DFT results

1. orthorhombic ordered Zr₀.₅Ti₀.₅Ge (space group Pmma): GGA-PBEsol unit-cell volume 137.3 Å³, number of atoms in the cell 8
2. CdAgGaSe2S (space group P1): r2SCAN meta-GGA unit-cell volume 300.9 Å³, number of formula units Z 2
3. trigonal PbCuNi₂ (space group P3m1): r2SCAN meta-GGA unit-cell volume (Z = 3) 165.4 Å³, volume per atom 13.78 Å³
4. orthorhombic Al₇Lu₃ (space group Cmmm): HSE06 hybrid DFT unit-cell volume 396.9 Å³, number of formula units Z 2